PtSiS in Pbca by r²SCAN => energy separation ΔE to the next valence band 0.00 eV
BaSe₂ in C2/c by r2SCAN+rVV10 => energy separation ΔE to the next valence band 0.18 eV
BaMgTe2O7 in Ama2 by r²SCAN => energy separation ΔE to the next valence band 0.14 eV
TlTmTe₂ in R-3m by r2SCAN+rVV10 => energy separation ΔE to the next valence band 0.91 eV
K₂SrCdP₂ in Pmc2₁ by r2SCAN+rVV10 => energy separation ΔE to the next valence band 0.00 eV
KLuGeS₃ in P2₁/m by r2SCAN+rVV10 => energy separation ΔE to the next valence band 0.78 eV
wurtzite MgO in P63mc by r²SCAN => energy separation ΔE to the next valence band 0.28 eV
AgBiS₂ in R-3m by r2SCAN+rVV10 => energy separation ΔE to the next valence band 0.83 eV